r2SCAN+SOC gives tetragonal intermetallic ZnNiPd$_{6}$ [P4/mmm, no. 123] a total spin moment per formula unit of 2.22 μB.
r2SCAN predicts that hexagonal iron silver germanide (Fe$_{2}$Ag$_{3}$Ge) [P6$_{3}$/mmc, no. 194] (remark: another spin order may be lower) has a total spin moment per formula unit of 6.32 μB.
PBEsol predicts that orthorhombic sodium copper oxide (Na$_{2}$CuO$_{2}$) [Immm, no. 71] (remark: doubtful: the run may have ended in a false, metastable or unconverged electronic or spin state) has a total spin moment per formula unit of 0.00 μB.
r2SCAN predicts that cubic sodium scandium titanium nitride (NaScTi$_{6}$N$_{8}$) [Fm$\bar{3}$m, no. 225] has a total spin moment per formula unit of 0.00 μB.
r2SCAN predicts that rhombohedral bismuth chromium molybdenum oxide (Bi$_{2}$CrMoO$_{6}$) [R3, no. 146] has a total spin moment per formula unit of 0.00 μB.
r2SCAN gives YMnCo4 [P-6m2] a total spin moment per formula unit of 9.53 μB.
r2SCAN gives tetragonal Ba$_{2}$V$_{4}$As$_{3}$Te [P4/mmm, no. 123] a total spin moment per formula unit of 0.00 μB.
RPBE predicts that tetragonal intermetallic Y$_{2}$MnIrPb$_{2}$ [P$\bar{4}$m2, no. 115] (remark: another spin order may be lower) has a total spin moment per formula unit of 4.03 μB.
r2SCAN predicts that orthorhombic CaZn$_{2}$(O$_{2}$)(PO$_{4}$)$_{2}$ [Pbcn, no. 60] has a total spin moment per formula unit of 0.00 μB.
r2SCAN gives tetragonal palladium sulfide (Pd$_{2}$S) [P4/mmm, no. 123] a total spin moment per formula unit of 0.00 μB.
r2SCAN predicts that trigonal thorium zinc arsenide (ThZnAs$_{2}$) [P3m1, no. 156] has a total spin moment per formula unit of 0.00 μB.
optB86b-vdW+SOC gives tetragonal intermetallic TiNiPt$_{5}$ [P4/mmm, no. 123] a total spin moment per formula unit of 0.27 μB.
r2SCAN gives orthorhombic chromium monophosphide [Pnma, no. 62] a total spin moment per formula unit of 0.00 μB.
PBEsol predicts that hexagonal scandium manganese tin nitride (ScMnSnN) [P$\bar{6}$m2, no. 187] (remark: another spin order may be lower) has a total spin moment per formula unit of 3.06 μB.
r2SCAN+D4 gives hexagonal boron nitride [P$\bar{6}$m2, no. 187] a total spin moment per formula unit of 0.00 μB.
r2SCAN gives monoclinic barium beryllium plutonium nitride (BaBePuN$_{3}$) [P2$_{1}$/m, no. 11] a total spin moment per formula unit of 3.0 μB.
r2SCAN+D3(BJ) gives Zr2VS4Se2 [P3m1] (remark: another spin order may be lower) a total spin moment per formula unit of 0.99 μB.
r2SCAN+rVV10 gives tetragonal sodium magnesium fluoride (Na$_{3}$Mg$_{2}$F$_{7}$) [I4/mmm, no. 139] a total spin moment per formula unit of 0.00 μB.
r2SCAN+U predicts that triclinic titanium niobium oxide (TiNb$_{2}$O$_{5}$) [P$\bar{1}$, no. 2] (remark: the magnetic order is undecided) has a total spin moment per formula unit of 0.50 μB.
r2SCAN+rVV10 predicts that Cs2AgAlF6 [Fm-3m] has a total spin moment per formula unit of 0.00 μB.
optB86b-vdW predicts that TiMnIrRu [P42/mmc] (remark: another spin order may be lower) has a total spin moment per formula unit of 3.87 μB.
r2SCAN gives orthorhombic intermetallic Mg$_{8}$TiHg$_{7}$ [Pmm2, no. 25] a total spin moment per formula unit of 0.00 μB.
r2SCAN predicts that tetragonal intermetallic Ir$_{10}$Be$_{3}$Ga$_{7}$ [P4mm, no. 99] has a total spin moment per formula unit of 0.00 μB.
revPBE predicts that CdI2-type titanium dichloride (remark: in its own antiferromagnetic order) has a total spin moment per formula unit of 0.00 μB.